Calculated properties

- La2CuAlSe5 (space group Cmc21): r2SCAN calculated band gap 1.17 eV
- bilayer with TiNBr on top of HfSeS: HSE06 with r2SCAN's spin-orbit shift calculated lower sheet's gap 1.41 eV, calculated upper sheet's gap 1.60 eV
- Cu3SbS4 (space group Pmn21), Sb 3d core level, reference: antimony, in space group 166: r2SCAN binding energy from the Fermi level 529.44 eV, binding energy shift 1.24 eV, initial state part of the shift 1.15 eV, screening part of the shift 0.09 eV
- Sr$_{2}$Zn$_{2}$Sn$_{3}$ (space group Cmcm): r2SCAN plasma frequency 2.67 eV, rms Fermi velocity 4.99 ×10⁵ m/s, resistivity times mean free path 40.9 ×10⁻¹⁶ Ω m², lowest plasma frequency 1.81 eV, highest plasma frequency 3.61 eV, resistivity times mean free path along best axis 24.4 ×10⁻¹⁶ Ω m²
- HfTe (space group P-6m2): HSE06 density of states within about 0.2 eV of the Fermi level 0.082 states/eV per atom
- Sc$_{3}$PtSi$_{3}$ (space group C2/m): r2SCAN electrons per atom (filled shells, Sc 3d) 1.9, band centre from the Fermi level (filled shells, Sc 3d) -2.01 eV, electrons per atom (filled shells, Pt 5d) 9.0, band centre from the Fermi level (filled shells, Pt 5d) -4.45 eV, electrons per atom (filled shells, Si 3p) 3.2, band centre from the Fermi level (filled shells, Si 3p) -3.44 eV
- AlBN$_{2}$ (space group P-4m2), (1 0 0) facet, 12.6 Å film: HSE06 surface electron affinity 2.77 eV
- GaAl$_{2}$Sb$_{3}$ (space group P3m1), P3m1 order with 33% unlike pairs: r2SCANh (remark: doubtful: it includes the strain energy of another functional's geometry) energy relative to the P63mc order -0.052 meV/atom
- α-Hf2O(PO4)2 (space group C2/m), (001) surface, ending in HfO3 over OP: r2SCAN empty surface states below conduction bottom 0.58 eV, tensile surface stress averaged over directions 1.0 N/m
- KSr$_{2}$O$_{6}$I (space group R-3): r2SCAN calculated band gap 3.60 eV
- La2GaGe (space group P21/m): r2SCAN field gradient Vzz (Ga) -6.13 ×10²¹ V/m², field gradient's asymmetry (Ga) 0.87, quadrupole coupling size (Ga) 25.3 MHz, highest NQR line (Ga) 14.2 MHz, field gradient Vzz (Ge) -5.70 ×10²¹ V/m², field gradient's asymmetry (Ge) 0.67
- Sr$_{3}$CaN$_{2}$Br$_{2}$ (space group R-3m): SevenNet-0 (machine-learned potential) volume 24.0 Å³ per atom